Task: estimate the r2SCAN result for Mg2Hf2Rh3 (R-3m).
Answer: average Mg Bader charge 1.49 e, average Hf Bader charge 1.58 e and average Rh Bader charge -2.05 e

Task: estimate the r2SCAN+rVV10 with HSE06 band edges result for Ni_W in hexagonal tungsten molybdenum selenide W₂MoSe₆ (P6̄m2, no. 187).
Answer: ε(-/2-) − Ev 1.16 eV and Ec − ε(-/2-) 0.37 eV

Task: estimate the r2SCAN result for orthorhombic Ca-Ag-Al compound Ca₃Ag₉Al₂ (Immm, no. 71).
Answer: Vzz(Al) 1.68 ×10²¹ V/m², electric field gradient asymmetry η at the aluminum nucleus 0.95, Al quadrupolar coupling magnitude 5.96 MHz and highest NQR transition frequency for Al 1.59 MHz

Task: estimate the r2SCAN+U shifted to the HSE06 gap result for orthorhombic Cl₂Co₂O₅Sr₃ (Imm2, no. 44).
Answer: photon energy at which the direct absorption coefficient reaches 1 μm⁻¹ 2.85 eV, computed energy difference ΔE (absorption onset minus band gap) 0.21 eV, photon energy at which the direct absorption coefficient reaches 10 μm⁻¹ 2.86 eV, absorption coefficient at 589 nm from direct transitions 0.00 per μm and ideal solar cell efficiency η (thickness L = 0.5 μm, direct absorption) 5.8 %

Q: What does r2SCAN give for tetragonal Zr-Fe-Ir-Zn compound ZrFeIr₄Zn₂ (P4/mmm, no. 123)?
A: The CIELAB lightness L* is 79, the a* value is 0.00, the b* coordinate in CIELAB colour space is -1 and the C* value in CIELAB color space is 1.

Q: What does r2SCAN give for cubic Zr-Nb compound ZrNb₇ (Im3̄m, no. 229)?
A: The volumetric mass density is 8.30 g/cm³, the signed distance to the hull of all other phases (positive above) is 60 meV per atom, the cohesive energy of the solid is 6.28 eV/atom and the electronic DOS g(EF) is 1.50 per eV per atom.

Q: What does r2SCAN give for monoclinic Fe-Rh-Pd compound Fe₄Rh₂Pd₅ (C2/m, no. 12)?
A: The Rh local moment is 0.89 μ_B.

Task: estimate the r2SCAN result for Ni2Rh3Ir (P4/mmm).
Answer: net spin moment 0.00 μ_B/atom